Formula  Space group  Theory  Result
NpO5Se  P21/m  r2SCAN+rVV10  electron affinity of the monolayer 5.71 eV; monolayer thickness between outermost atomic centers 3.22 angstrom; d_interlayer (bulk) 5.26 angstrom; shortest interlayer contact 2.87 angstrom
Bi2Ge2S5  P-3m1  r2SCAN+rVV10  electron affinity of the monolayer 5.06 eV; monolayer thickness between outermost atomic centers 12.84 angstrom; layer strain upon isolation from the bulk 0.0 %; d_interlayer (bulk) 15.66 angstrom; shortest interlayer contact 3.62 angstrom